When BiRhTe (P21/c) is calculated with r2SCAN meta-GGA, the bare intraband plasma frequency ħω_p is 2.35 eV, the minimum principal-axis bare plasma energy ħω_p,min is 2.04 eV, the energy of the lowest plasmon mode is 17.48 eV, the opaque-surface solar absorptance α<sub>sol</sub> is 48 %, the VLT (10 nm film) is 17 % and the spectral width of the hyperbolic regime is 0.00 eV.

We ran HSE06 hybrid DFT on Cu vacancy in Cu2SiSeS2 (Imm2) and found that its (0/1−) defect level above the top of the valence band is 0.06 eV and its (0/1−) defect level below the bottom of the conduction band is 1.21 eV.